First-principles data

[r2SCAN] Ni42W35B15P8 metallic glass (at.%) (remark: a learned potential made the glass; this method failed its lab check): total thermal conductivity κ_tot at 100 K = 1.83 W/m-K, total thermal conductivity κ_tot at 150 K = 2.60 W/m-K, total thermal conductivity κ_tot at 200 K = 3.34 W/m-K, total thermal conductivity κ_tot at 250 K = 4.07 W/m-K, total thermal conductivity κ_tot at 400 K = 6.25 W/m-K, total thermal conductivity κ_tot at 500 K = 7.74 W/m-K
[r2SCAN] Ni55Ta20Al10Si15 metallic glass (at.%) (remark: a learned potential made the glass; this method failed its lab check): total thermal conductivity κ_tot at 600 K = 8.35 W/m-K